Computed values

Formula & Symmetry & expt. & Method & Band gap E$_{g}$ including spin-orbit coupling (r2SCAN) [eV] \\
\hline
Cd4ZnTe5 & R3m & Cd0.8Zn0.2Te (alloy, F-43m): optical gap = 1.57 eV (300 K, transmission cut-on energy, optical transmission) & r²SCAN+SOC & 0.92 \\